Calculated properties

According to r²SCAN+U, the calcium manganese oxide Ca2MnO3 (#71) has a calcium phonon band centre of 251 cm^-1, a manganese phonon band centre of 158 cm^-1 and an oxygen phonon band centre of 348 cm^-1.

At the PET-OMat-S (machine-learned potential) level, BaPb3S4 (Cmmm) shows a volume per atom of 28.7 A^3/atom.

According to HSE06+SOC, electrons in ZnAl2O4 spinel (Fd-3m) has a Seebeck coefficient (1e+18 cm⁻³ doping, 900 K) of -510 μV/K, a Seebeck coefficient (1e+19 cm⁻³ doping, 900 K) of -314 μV/K and a Seebeck coefficient (1e+20 cm⁻³ doping, 900 K) of -137 μV/K.

At the r²SCAN level, Ca2Mg3Pt2Sn (Cm) shows an electric field gradient (EFG) V_zz at tin nuclei of -3.00 ×10²¹ V/m² and a η_Q(Sn) of 0.50.

According to r²SCAN+rVV10, amorphous Hf52Si33La15 oxide (remark: a learned potential made the glass) has a ρ of 6.631 g cm⁻³, an E of 107.098 GPa, a mean coordination of the cations of 5.649, a mean bond length of 2.069 Å and a ΔE_f of -3.489 eV per atom.

At the LDA level, the Ta-Co compound TaCo (#123) (remark: not the ground state) shows a magnetization M of 0.11 Bohr magnetons per atom.

According to r²SCAN and r²SCAN+rVV10, Mg4TeSe3 (#160) has a high-frequency dielectric constant of 4.48, an ionic dielectric constant of 2.40, a RI of 2.12, a n_max − n_min of 0.006, a reflectance in the transparent region below the gap of 0.128 and an electronic polarisability of 28.5 Å³ per formula unit.

According to PET-MAD-S 1.6 (machine-learned potential), Rb2AsF5 (#107) has a C44 of 9.56 GPa, a ν_VRH of 0.289, a longitudinal sound velocity v_l (polycrystalline) of 3.061 km s⁻¹, an aggregate shear-wave velocity V_S of 1.668 km s⁻¹ and a θ_D from the mean sound velocity of 207.1 K.

At the r²SCAN level, the strontium silver germanide SrAg3Ge2 (#12) shows a number of electrons in occupied 4d states per Ag atom of 9.8, a mean energy of the filled silver 4d states measured from the Fermi level of -4.92 eV, a number of electrons in occupied 4s states per Ge atom of 1.6, a mean energy of the filled germanium 4s states measured from the Fermi level of -8.49 eV, a number of electrons in occupied 4p states per Ge atom of 3.5 and a mean energy of the filled germanium 4p states measured from the Fermi level of -2.52 eV.

At the r²SCAN+rVV10 level, C5H4O3 (#14) shows an elastic constant C46 of 6.2 GPa.

According to r²SCAN+U, the barium iron tungsten oxide Ba3Fe2WO9 (#164) (absolute temperature 600 K) has an upper cut-off frequency enclosing 50% of the integrated spectral thermal conductivity κ(ω) of 65 cm^-1 and an upper cut-off frequency enclosing 90% of the integrated spectral thermal conductivity κ(ω) of 303 cm^-1.

According to r²SCAN+rVV10, Ni2Au2In5Bi (P3m1) has a volume per atom of 20.7 A^3/atom.